| Formula | Space group | Case | Functional | Remark | Highest optical phonon frequency at Γ [cm^-1] |
|---|---|---|---|---|---|
| triclinic cesium tribromide (CsBr3) | #2 | - | r2SCAN meta-GGA | without LO-TO splitting | 166 |
| hexagonal La3RhAl3Ge2 | #189 | - | PET-OMat-S (machine-learned potential) | without LO-TO splitting | 287 |
| trigonal barium tetragermanate (BaGe4O9) | #150 | -0.8% biaxial strain parallel to (11-20) | GGA-PBEsol | without LO-TO splitting | 875 |
| LaCu2Ga2 | I4/mmm | - | DFT-LDA | without LO-TO splitting | 218 |
| orthorhombic Nb3CuAu2Zn6 | #65 | -3.6% uniaxial strain parallel to [010] | CHGNet 0.3.0 (machine-learned potential) | without LO-TO splitting | 181 |
| triclinic HgHBr | #1 | - | r2SCAN+D3(BJ) | doubtful; without LO-TO splitting | 4375 |
| ZrTiW4Mo6 | C2/m | - | PET-OMat-S (machine-learned potential) | without LO-TO splitting | 278 |
| monoclinic Ta2Mo5 | #12 | - | EAM (force field) | without LO-TO splitting | 247 |
| cubic In3BN4 | #215 | - | SOGGA | without LO-TO splitting | 693 |
| CaTi2O5 | Pbam | - | r2SCANh | without LO-TO splitting | 862 |
| Cu2HgGeS2Te2 | C2 | - | GGA-PBEsol | without LO-TO splitting | 331 |
| trigonal TiMoSe3Te | #156 | - | rev-vdW-DF2 | without LO-TO splitting | 308 |
| rhombohedral HfSn2S6 | #148 | at p = 1.5 GPa | optB88-vdW | without LO-TO splitting | 325 |
| cubic HfZrMoRh | #216 | - | PET-OMat-S (machine-learned potential) | without LO-TO splitting | 186 |
| rhombohedral FrPtF6 | #166 | +2% biaxial strain parallel to (0001) | HSE06 hybrid DFT | doubtful: the cell isn't fully relaxed; without LO-TO splitting | 646 |
| Cs2PbBr2At2 | I4/mmm | at 1.5 GPa | r2SCAN meta-GGA | without LO-TO splitting | 125 |